Calculated properties

- Zn2NiBa2 (R-3m): r²SCAN field gradient's asymmetry (Zn) 0.00
- Ti3Sb/CdZnTe2(110) metal-semiconductor junction: r²SCAN interface energy 0.48 J/m²
- CdTlRbI4 (P2_1/m): r2SCAN+rVV10 electrons per atom (filled shells, Rb 4p) 6.0, band centre from the valence band top (filled shells, Rb 4p) -9.91 eV, electrons per atom (filled shells, Tl 6s) 2.0, band centre from the valence band top (filled shells, Tl 6s) -3.88 eV, electrons per atom (filled shells, Tl 6p) 0.9, electrons per atom (filled shells, Cd 4d) 10
- Mg7Si8O22(O2) (C2/m): r²SCAN elastic constant (C44) 75.3 GPa, elastic constant (C55) 27.3 GPa, elastic constant (C66) 43.3 GPa, elastic constant (C15) -19.4 GPa, elastic constant (C25) 11.0 GPa, elastic constant (C35) -8.0 GPa
- Pt7MnSi2 (I4/mmm), ε = -3% along [001], all other strain components zero: GGA-PBEsol mean distance to the nearest neighbour 2.474 Å, shortest distance from Mn to its first shell of neighbours 2.737 Å, longest distance from Mn to its first shell of neighbours 2.779 Å
- WO3 (P6_3cm): r²SCAN spontaneous polarisation 42.8 μC/cm², switching barrier upper bound 4.3 meV/atom, polar well depth upper bound 4.3 meV/atom, ideal switching field upper bound 1.7 MV/cm, non-polar reference's energy above the crystal 4.3 meV/atom
- Sb2Se3 (C2/m), Mg_Sb center, most favourable growth environment for this defect, position 4i, (x, y, z) = (0.3, 0, 0.86): r2SCAN+rVV10 with HSE06 band edges formation energy with Fermi level in mid gap -0.24 eV
- Cu3FrS2 (P-3m1): r2SCAN+rVV10 nearest neighbours (Cu–S) 2.16 Å, nearest neighbours (Fr–S) 3.57 Å